Simulation summary

## SmRhSn [P-62m], dilute Al impurity
r2SCAN results
remark: it replaces Sn
enthalpy of solution at saturation: 0.54 eV
solute-induced volume change: -5.3 Å³ per solute atom

## Mn5Ti(PO4)6 [P1]
r2SCAN+U shifted to the HSE06 gap results
refractive index n (λ → ∞): 1.94
clamped-ion dielectric permittivity ε(∞): 3.75
refractive index at 589 nm: 2.40
birefringence in the long-wavelength limit: 0.066
Δn at 589 nm: 0.616
direct-transition absorption onset at α = 1 × 10⁴ cm⁻¹: 2.06 eV

## SrLaC4 [C2/m]
r2SCAN results
dip position in the reflection spectrum: 530 nm
R at the reflectance dip: 2 %

## HfRu5Al4 [P4/mmm]
r2SCAN results
average interband ε₂ between 800 and 2500 nm: 15

## Ti2CuAl [P4/mmm]
r2SCAN results
ΔHf: -0.28 eV/atom

## indium gallium zinc oxide [P2/m], zinc-on-gallium antisite adjacent to tin on the indium site, ordered alloy
r2SCAN results
(+/0) CTL above the VBM: -0.05 eV

## alpha-aluminum(III) oxide, zinc on the aluminum site adjacent to zinc on the aluminum site
PBE0 results
pairing energy ((Zn_Al–Zn_Al)^{2+} from Zn_Al^{+} + Zn_Al^{+}, energy cost of separating the pair): -0.07 eV
pairing energy ((Zn_Al–Zn_Al)^{+} from Zn_Al^{0} + Zn_Al^{+}, energy cost of separating the pair): 0.24 eV
pairing energy ((Zn_Al–Zn_Al)^{0} from Zn_Al^{0} + Zn_Al^{0}, energy cost of separating the pair): 0.26 eV
pairing energy ((Zn_Al–Zn_Al)^{-} from Zn_Al^{-} + Zn_Al^{0}, energy cost of separating the pair): 0.25 eV
pairing energy ((Zn_Al–Zn_Al)^{2-} from Zn_Al^{-} + Zn_Al^{-}, energy cost of separating the pair): -0.46 eV

## diamond-structured C(111) covered by La(001)
r2SCAN+rVV10 with HSE06 band edges results
ΦBn: 3.78 eV

## FeNi3Al4 [P4/mmm]
EAM (force field) results
softest optical mode frequency at q = 0 (negative if unstable): 93.92 cm-1

## La2BiNF [I-4m2]
r2SCAN results
G-modulus: 28.1 GPa
modulus of elasticity in tension: 73.0 GPa
transverse contraction ratio: 0.30
calculated density: 7.19 g/cm^3
K: 59.7 GPa
universal anisotropy index A^U: 0.32

## Cd3HgZn2Se6 [Cm]
r2SCAN+SOC results
ΔHf: -0.70 eV/atom

## CaGe3Si4 [P-3m1]
r2SCAN results
G-modulus: 57 GPa
modulus of elasticity in tension: 136 GPa

## B2 ScAl [Pm-3m]
MS2 results
ΔHf: -0.46 eV/atom

## Ti3MnN [Cmcm]
r2SCAN results
maximum sphere-projected spin moment: 3.45 μB

## CoCu [C2]
PBEsol results
ΔHf: 0.15 eV/atom

## Na2LiLu3S6 [C2/m]
WC results
remark: doubtful: it includes the strain energy of another functional's geometry
mixing energy relative to LiLuS2 and NaLuS2 in the R-3m structure: 9.795 meV/atom